Compound; Space group; System; Functional; Tunnelling current at a reverse bias of 0.3 V [log₁₀ of A/cm²]; Zero-bias specific tunnel resistance [log₁₀ of Ω cm²]; Peak tunnelling current density under forward bias [log₁₀ of A/cm²]
KMg2BiSe; P2_1/c, No. 14; donors: 10, acceptors: 10, bias: 0.3; Kwant, on bands from HSE06 with spin-orbit coupling; 5.2; -4.8; 3.2